With DFT (r2SCAN), we obtain for LaNpF6 (Amm2, No. 38) a unit-cell volume of 217.0 Å³, a number of atoms in the cell of 16 and a volume per atom of 13.56 Å³.
Calculations on Li3Co2AuO6 (C2/m, No. 12) with DFT (PBEsol) yield a cell volume V of 223.5 Å³, a number of formula units Z of 2 and a volume per atom of 9.311 Å³.
With DFT (PBEsol), we obtain for Ga2MoWO8F2 (P-4m2, No. 115) a cell volume of 183.9 Å³ and a number of atoms in the cell of 14.
With hybrid DFT (HSE06), we obtain for Zn5NiV4O16 (C2/m, No. 12) a volume of the unit cell of 577.1 Å³, a number of formula units Z of 2 and a volume per atom of 11.10 Å³.
With DFT (r2SCAN), we obtain for MoNi2Pt (Pnma) a conventional cell volume of 205.3 Å³ and a number of atoms in the cell of 16.
Calculations on rock-salt GeS (Fm-3m, No. 225) with DFT (LDA) yield a unit cell volume (Z = 4) of 148.3 Å³ and a volume per atom of 18.53 Å³.
Calculations on Co6Ni4Pd3Cu11 (P2/m, No. 10) with DFT (r2SCAN) yield a cell volume (24 atoms) of 278.6 Å³.
Calculations on In3Ga2N2Sb3 (C2) with DFT (r2SCAN) yield a unit cell volume (20 atoms) of 468.5 Å³ and a volume per atom of 23.43 Å³.